Q: What does r²SCAN give for NbV2Pt9 (P4/mmm)?
A: The electron occupation of the 4d subshell per niobium atom is 4.1, the centroid of the occupied Nb 4d PDOS (E<sub>F</sub> = 0) is -4.13 eV, the electron occupation of the 3d subshell per vanadium atom is 3.7, the centroid of the occupied V 3d PDOS (E<sub>F</sub> = 0) is -2.09 eV, the electron occupation of the 5d subshell per platinum atom is 8.9 and the centroid of the occupied Pt 5d PDOS (E<sub>F</sub> = 0) is -3.94 eV.

Task: estimate the r²SCAN result for Au<sub>4</sub>HfY (P4/mmm, #123).
Answer: electron occupation of the 4d subshell per yttrium atom 2.3, centroid of the occupied Y 4d PDOS (E<sub>F</sub> = 0) -3.04 eV, electron occupation of the 5d subshell per hafnium atom 3.1, centroid of the occupied Hf 5d PDOS (E<sub>F</sub> = 0) -3.29 eV, electron occupation of the 5d subshell per gold atom 9.6 and centroid of the occupied Au 5d PDOS (E<sub>F</sub> = 0) -5.20 eV

Task: estimate the r²SCAN result for PtNi<sub>2</sub>Si (Fmmm, #69).
Answer: electron occupation of the 3d subshell per nickel atom 8.9, centroid of the occupied Ni 3d PDOS (E<sub>F</sub> = 0) -1.91 eV, electron occupation of the 5d subshell per platinum atom 9.0, centroid of the occupied Pt 5d PDOS (E<sub>F</sub> = 0) -4.49 eV, electron occupation of the 3p subshell per silicon atom 2.9 and centroid of the occupied Si 3p PDOS (E<sub>F</sub> = 0) -5.37 eV

Q: What does r²SCAN give for BiYCaSrO<sub>6</sub> (P-4n2, #118)?
A: The electron occupation of the 2p subshell per oxygen atom is 5.1 and the VBM-referenced center of mass of the occupied O 2p partial DOS is -1.50 eV.

Q: What does r²SCAN give for Al<sub>4</sub>GaFe<sub>7</sub> (P-3m1, #164)?
A: The electron occupation of the 3d subshell per iron atom is 6.8, the centroid of the occupied Fe 3d PDOS (E<sub>F</sub> = 0) is -2.58 eV, the electron occupation of the 4s subshell per gallium atom is 1.1, the centroid of the occupied Ga 4s PDOS (E<sub>F</sub> = 0) is -7.61 eV, the electron occupation of the 4p subshell per gallium atom is 2.5 and the centroid of the occupied Ga 4p PDOS (E<sub>F</sub> = 0) is -4.31 eV.

Q: What does r²SCAN+rVV10 give for C<sub>6</sub>H<sub>20</sub>Br<sub>2</sub>N<sub>2</sub>O<sub>2</sub> (P-1, #2)?
A: The electron occupation of the 2p subshell per carbon atom is 3.0, the VBM-referenced center of mass of the occupied C 2p partial DOS is -5.34 eV, the electron occupation of the 1s subshell per hydrogen atom is 0.6, the VBM-referenced center of mass of the occupied H 1s partial DOS is -5.61 eV, the electron occupation of the 2p subshell per oxygen atom is 5.0 and the VBM-referenced center of mass of the occupied O 2p partial DOS is -4.17 eV.

Q: What does r²SCAN give for Pt<sub>2</sub>AsO<sub>6</sub> (P4<sub>2</sub>/mnm, #136)?
A: The electron occupation of the 5d subshell per platinum atom is 7.6, the centroid of the occupied Pt 5d PDOS (E<sub>F</sub> = 0) is -4.69 eV, the electron occupation of the 4s subshell per arsenic atom is 1.0, the centroid of the occupied As 4s PDOS (E<sub>F</sub> = 0) is -10.69 eV, the electron occupation of the 4p subshell per arsenic atom is 1.2 and the centroid of the occupied As 4p PDOS (E<sub>F</sub> = 0) is -7.82 eV.

Task: estimate the r²SCAN+rVV10 result for SnHgNa<sub>2</sub>I<sub>6</sub> (R3, #146).
Answer: electron occupation of the 5d subshell per mercury atom 10, VBM-referenced center of mass of the occupied Hg 5d partial DOS -6.80 eV, electron occupation of the 5s subshell per tin atom 1.9, VBM-referenced center of mass of the occupied Sn 5s partial DOS -5.04 eV, electron occupation of the 5p subshell per tin atom 1.7 and electron occupation of the 5p subshell per iodine atom 5.5

Q: What does r²SCAN give for ZnNi<sub>2</sub>As (P2<sub>1</sub>/c, #14)?
A: The electron occupation of the 4p subshell per arsenic atom is 3.8 and the centroid of the occupied As 4p PDOS (E<sub>F</sub> = 0) is -4.69 eV.

Task: estimate the r²SCAN result for GaRh<sub>9</sub>Nb<sub>2</sub> (P4/mmm, #123).
Answer: electron occupation of the 4p subshell per gallium atom 2.1 and centroid of the occupied Ga 4p PDOS (E<sub>F</sub> = 0) -3.95 eV

Q: What does r²SCAN+rVV10 give for Cd<sub>4</sub>CsAs<sub>3</sub> (R-3m, #166)?
A: The electron occupation of the 4p subshell per arsenic atom is 4.6 and the centroid of the occupied As 4p PDOS (E<sub>F</sub> = 0) is -2.39 eV.

Q: What does r²SCAN give for Ru<sub>2</sub>TbCP (Cmcm, #63)?
A: The electron occupation of the 5d subshell per terbium atom is 2.1, the electron occupation of the 4d subshell per ruthenium atom is 7.2, the centroid of the occupied Ru 4d PDOS (E<sub>F</sub> = 0) is -3.31 eV, the electron occupation of the 2p subshell per carbon atom is 3.0, the centroid of the occupied C 2p PDOS (E<sub>F</sub> = 0) is -4.65 eV and the electron occupation of the 3p subshell per phosphorus atom is 3.5.

Q: What does r²SCAN give for InLa (Cmcm, #63)?
A: The electron occupation of the 5p subshell per indium atom is 2.1 and the centroid of the occupied In 5p PDOS (E<sub>F</sub> = 0) is -1.93 eV.

Q: What does r²SCAN+rVV10 give for C5H2Br2S3 (P21/c)?
A: The electron occupation of the 2p subshell per carbon atom is 3.0, the electron occupation of the 1s subshell per hydrogen atom is 0.6, the VBM-referenced center of mass of the occupied H 1s partial DOS is -6.86 eV, the electron occupation of the 3p subshell per sulfur atom is 3.9, the VBM-referenced center of mass of the occupied S 3p partial DOS is -3.80 eV and the electron occupation of the 4p subshell per bromine atom is 5.0.

Task: estimate the r²SCAN result for Zn<sub>2</sub>Rh<sub>5</sub>Fe (I4/mmm, #139).
Answer: electron occupation of the 3d subshell per iron atom 6.4, centroid of the occupied Fe 3d PDOS (E<sub>F</sub> = 0) -3.57 eV, electron occupation of the 4d subshell per rhodium atom 8.4, centroid of the occupied Rh 4d PDOS (E<sub>F</sub> = 0) -2.55 eV, electron occupation of the 3d subshell per zinc atom 10 and centroid of the occupied Zn 3d PDOS (E<sub>F</sub> = 0) -7.06 eV

Q: What does r²SCAN give for AlRhYb (Pnma, #62)?
A: The electron occupation of the 3p subshell per aluminum atom is 1.9 and the centroid of the occupied Al 3p PDOS (E<sub>F</sub> = 0) is -3.05 eV.